According to DFT (PBEsol), tetragonal MnAuSrAs2 [#119] has a volume of the conventional unit cell of 209.2 Å³, a number of atoms in the cell of 10 and a volume per atom of 20.92 Å³.
At the HSE06 hybrid DFT level, monoclinic HfMg2O4 [#12] shows a unit cell volume (14 atoms) of 178.8 Å³.
At the PET-OMAD-S (machine-learned potential) level, orthorhombic BiLuLa3Sb3 [#38] (remark: doubtful: it relaxed to a cell whose proportions differ from the given one's by over 8%) shows a unit cell volume of 525.6 Å³, a number of atoms in the cell of 16 and a volume per atom of 32.85 Å³.
At the PBE+U level, orthorhombic Zr2VF11 [#72] shows a conventional cell volume of 794.6 Å³ and a number of formula units Z of 4.
According to r2SCAN+U, rhombohedral PdFeNi2O6 [#146] has a cell volume V (hexagonal axes, 30 atoms) of 300.6 Å³.
According to DFT (PBEsol), GaAl2N3 [P4/nmm] has a unit cell volume of 104.1 Å³ and a number of formula units Z of 2.
According to revPBE+D3, orthorhombic VPbO3Cl [#62] has a volume of the unit cell of 385.7 Å³ and a number of atoms in the cell of 24.
According to r2SCAN meta-GGA, tetragonal Pd2BaP2 [#139] has a unit cell volume (Z = 2) of 189.8 Å³ and a volume per atom of 18.98 Å³.
According to vdW-DF-C09, Ruddlesden-Popper barium orthostannate has a unit cell volume (14 atoms) of 232.1 Å³.
At the r2SCAN meta-GGA level, cubic cadmium selenide [#216] shows a unit cell volume of 231.3 Å³ and a number of formula units Z of 4.
According to optB88-vdW, TaTiMo2 [C2/m] has a unit cell volume of 131.7 Å³, a number of atoms in the cell of 8 and a volume per atom of 16.46 Å³.
According to HSE06 hybrid DFT, CaNbO4 [P-1] has a conventional cell volume of 169.3 Å³ and a number of atoms in the cell of 12.